DFT results

SrCaSb [I4/mmm, tetragonal], p-type transport / r2SCAN+SOC (remark: The undoped crystal's own electrons and holes change the coefficient by 10 μV/K or more up to 10¹⁸ per cm³ at 300 K, up to 10²⁰ at 600 K and up to 10²¹ at 900 K, and the second set's often at heavier doping and lower temperature too. Those values, of which some even have their sign reversed, hang on the gap, and on giving electrons and holes the same relaxation time. r2SCAN usually makes a gap too narrow) / thermopower S with 1e+18 carriers/cm³ at 900 K: -197 μV/K / thermopower S with 1e+19 carriers/cm³ at 900 K: -188 μV/K / thermopower S with 1e+21 carriers/cm³ at 900 K: 132 μV/K
Mo4SSe6Te [Pm, monoclinic], neutral Mo vacancy defect (site 4 of 4), 24-atom supercell / AK13 (remark: doubtful: the cell, or its vacuum, may be too small for this result) / computed energy of the lowest unoccupied state relative to the highest occupied state: 0.080 eV
Cu2Si3 [P-3m1, trigonal] / PET-OMAD-S (machine-learned potential) / volume: 14.2 Å^3/atom
Au8ZnGa2 [P-1, triclinic] / r2SCAN (remark: metallic, and in good metals electrons carry most of the heat) / ratio of bulk to shear moduli (K/G): 5.51 / longitudinal elastic wave velocity (v_l): 3.15 km/s / shear-wave speed c_s: 1.21 km/s / average elastic wave velocity v_m: 1.37 km/s / Θ_D: 157 K / κ_L,min: 0.46 W/m·K
Tb4Zr2N5 [P-3m1, trigonal] / r2SCAN / mass density: 8.75 g/cm3 / E_hull (compound itself excluded from the hull): 73 meV/atom / DOS at E_F: 0.34 per eV per atom
AgMg4(AsO4)3 [I-42d, tetragonal] / r2SCAN shifted to the HSE06 gap / long-wavelength limit of the optical refractive index n_∞: 1.76 / optical permittivity ε_opt: 3.08 / index of refraction at 589 nm: 1.78 / birefringence Δn at long wavelengths: 0.034 / birefringence at 589 nm: 0.036 / V-number: 53
C18H16BrS8 [P-1, triclinic] / r2SCAN+rVV10 / 450 nm reflectance: 18 % / 550 nm reflectance: 17 % / 633 nm reflectance: 15 % / 650 nm reflectance: 16 %
Sc7Sn3 [Immm] / r2SCAN / magnetic moment per atom: 0.60 Bohr magnetons per atom
Ag5(PO4)Se [P4/nmm, tetragonal] / r2SCAN / vib. free energy (50 K): 51 meV/atom / vib. free energy (100 K): 46 meV/atom / vib. free energy (200 K): 25 meV/atom / vib. free energy (298 K): -4 meV/atom / vib. free energy (600 K): -133 meV/atom / vib. free energy (1000 K): -361 meV/atom
Na7O2I3 [Cmmm, orthorhombic] / r2SCAN+rVV10 / hole effective mass along the c axis: 3.9 m_0 / m*_h,a: 4.6 m_0
KNaAgPS4 [I-4, tetragonal] / r2SCAN / energy separation between the two highest valence bands: 0.62 eV
Bi2Mo3O12 [P21/c], F on O's site, site 4e at 0.38 0.21 0.43 / r2SCAN with HSE06 band edges (remark: further charges may be stable) / zero-phonon transition energy for hole capture by the q = 0 defect: 2.64 eV / reorganisation energy λ for hole capture by a centre of charge 0: 0.91 eV / average phonon energy ⟨ħω⟩ for hole trapping at a defect of charge 0: 69 meV / classical hole capture barrier (q = 0): 0.83 eV / photoluminescence peak energy for radiative recombination of a valence-band hole with the defect in charge state 0: 1.73 eV / 300 K emission peak width (FWHM) for capture of a VBM hole by the 0 charge state: 0.63 eV